First-principles data

Cu6FeTiSe8 [No. 111] by DFT-r2SCAN => unit cell volume 347.7 Å³, number of atoms in the cell 16
MoCo2B2 [No. 139] by PET-OMat-S (machine-learned potential) => unit cell volume (10 atoms) 93.31 Å³
CaHfN2O8 [No. 147] by MACE-MPA-0 (machine-learned potential) => cell volume 136.1 Å³, number of formula units Z 1, volume per atom 11.34 Å³
RbO4 [No. 97] by DFT-r2SCAN => unit-cell volume (30 atoms) 639.3 Å³
YScAlInN4 [No. 8] by DFT-PBE => conventional cell volume (Z = 2) 196.8 Å³
Mg4Te3S [Amm2] by DFT-PBEsol => unit cell volume 504.4 Å³, number of formula units Z 2
TiIr5 [No. 65] by DFT-r2SCAN => unit cell volume (12 atoms) 171.3 Å³, volume per atom 14.28 Å³
GdLaO3 [P3m1] by MACE-MPA-0 (machine-learned potential) => unit cell volume 77.58 Å³, number of atoms in the cell 5
Sr2SBr2 [No. 166] by r²SCAN+rVV10 => unit-cell volume (hexagonal axes, 15 atoms) 486.4 Å³
HfPd4PtAu4 [No. 65] by DFT-r2SCAN => conventional cell volume 327.2 Å³, number of formula units Z 2
NaClO4 [No. 62] by DFT-r2SCAN => cell volume V (Z = 4) 306.0 Å³, volume per atom 12.75 Å³
YCuIn3 [No. 107] by DFT-r2SCAN => cell volume V (10 atoms) 226.1 Å³, volume per atom 22.61 Å³